Simulation summary

Within r²SCAN, the Zr-Mn-Ir compound ZrMnIr₂ in P4/mmm, #123 is found to have a shortest Mn–Ir bond length of 2.76 Å and a shortest Zr–Ir bond length of 2.76 Å.
Within r²SCAN, zirconium nickel antimonide (ZrNi₁₅Sb₄) in P4/mmm, #123 is found to have a smallest nickel–nickel separation d_min of 2.60 Å, a shortest Ni–Sb bond length of 2.61 Å and a shortest Zr–Ni bond length of 2.62 Å.
Within r2SCAN+U+rVV10, thallium manganese palladium chloride (TlMnPdCl₆) in P1, #1 is found to have a shortest Mn–Cl bond length of 2.23 Å, a shortest Pd–Cl bond length of 2.28 Å and a shortest Tl–Cl bond length of 3.08 Å.
Within r²SCAN, the Mg-Pd-Ag compound Mg₈Pd₂Ag in C2/m, #12 is found to have a shortest Mg–Pd bond length of 2.69 Å and a shortest Mg–Ag bond length of 2.82 Å.
Within r²SCAN, Ti3TaCo4 in R-3m is found to have a shortest Ti–Co bond length of 2.57 Å and a shortest Ta–Co bond length of 2.61 Å.
Within r²SCAN, the Fe-Rh-Ir compound FeRh₃Ir₄ in C2/m, #12 is found to have a shortest Fe–Ir bond length of 2.65 Å and a shortest Rh–Ir bond length of 2.67 Å.
the Ag-Zn-Ga compound AgZnGa₄ in P2/c, #13 was studied in r²SCAN, where its shortest Zn–Ga bond length equals 2.65 Å, its smallest gallium–gallium separation d_min equals 2.67 Å and its shortest Ag–Ga bond length equals 2.75 Å.
CuPd2F6 in C2/c was studied in r2SCAN+U+rVV10, where its shortest Cu–F bond length equals 1.90 Å and its shortest Pd–F bond length equals 1.98 Å.
Rb₂GeS₃ in C2/m, #12 was studied in r2SCAN+rVV10, where its shortest Ge–S bond length equals 2.16 Å and its shortest Rb–S bond length equals 3.24 Å.
palladium aluminum germanide (Pd₈AlGe₂) in Immm, #71 was studied in r²SCAN, where its shortest Pd–Ge bond length equals 2.55 Å and its shortest Pd–Al bond length equals 2.57 Å.
Within r2SCAN+rVV10, urea (CH₄ON₂) is found to have a shortest H–N bond length of 1.01 Å and a shortest C–O bond length of 1.26 Å.
Within r2SCAN+rVV10, Tl₂CS₃ (thallium(I) trithiocarbonate) in C2/c, #15 is found to have a shortest C–S bond length of 1.71 Å and a shortest Tl–S bond length of 3.06 Å.
Within r2SCAN+rVV10, ZrSe₂S in P2₁/m, #11 is found to have a shortest Se–S bond length of 2.22 Å, a shortest Zr–S bond length of 2.61 Å and a shortest Zr–Se bond length of 2.74 Å.
Within r2SCAN+rVV10, C₃₂H₂₀CrF₁₀O₄P₂ in P-1, #2 is found to have a shortest H–C bond length of 1.08 Å, a shortest C–O bond length of 1.15 Å, a shortest C–F bond length of 1.33 Å, a smallest carbon–carbon separation d_min of 1.39 Å, a shortest C–P bond length of 1.82 Å and a shortest Cr–C bond length of 1.87 Å.
Within r²SCAN, the Hf-Cu-Zn-Al compound Hf₂Cu₄ZnAl in P-3m1, #164 is found to have a shortest Cu–Zn bond length of 2.50 Å, a shortest Cu–Al bond length of 2.51 Å and a shortest Hf–Cu bond length of 2.63 Å.
InCr(BF₄)F₂ in P1, #1 was studied in r2SCAN+U, where its shortest B–F bond length equals 1.37 Å, its shortest Cr–F bond length equals 1.92 Å and its shortest In–F bond length equals 2.22 Å.
barium copper antimonide (BaCuSb) in P6₃/mmc, #194 was studied in r2SCAN+rVV10, where its shortest Cu–Sb bond length equals 2.64 Å and its shortest Ba–Cu bond length equals 3.55 Å.
Within r²SCAN, the Y-Ni compound Y₃Ni₄ in Cmcm, #63 is found to have a smallest nickel–nickel separation d_min of 2.40 Å and a shortest Y–Ni bond length of 2.79 Å.
Within r²SCAN, the Sc-In-Ga compound Sc₉In₂Ga in P4/mmm, #123 is found to have a shortest Sc–Ga bond length of 3.11 Å, a smallest scandium–scandium separation d_min of 3.11 Å and a shortest Sc–In bond length of 3.17 Å.
Within r²SCAN, titanium selenide (Ti₃Se₅) in P-1, #2 is found to have a shortest Ti–Se bond length of 2.49 Å.
Within r²SCAN, ytterbium magnesium cadmium phosphide (YbMgCdP₂) in P3m1, #156 is found to have a shortest Mg–P bond length of 2.58 Å, a shortest Cd–P bond length of 2.59 Å and a shortest Yb–P bond length of 2.93 Å.
cesium lithium cerium chloride (CsLiCeCl₆) in P-31c, #163 was studied in r2SCAN+rVV10, where its shortest Li–Cl bond length equals 2.57 Å, its shortest Ce–Cl bond length equals 2.63 Å and its shortest Cs–Cl bond length equals 3.43 Å.
rubidium zinc indium oxide (RbZnInO₃) in P2₁/m, #11 was studied in r²SCAN, where its shortest Zn–O bond length equals 1.93 Å, its shortest In–O bond length equals 2.12 Å and its shortest Rb–O bond length equals 2.90 Å.
Within r2SCAN+rVV10, zirconium titanium selenide (ZrTi₂Se₆) in C2/m, #12 is found to have a shortest Ti–Se bond length of 2.53 Å and a shortest Zr–Se bond length of 2.66 Å.